- ScIn4N5 [Cmc21]: DFT-r2SCAN unit-cell volume 613.2 Å³, number of atoms in the cell 40
- Na2TcF6 [P-3m1]: WC unit-cell volume 113.7 Å³, number of atoms in the cell 9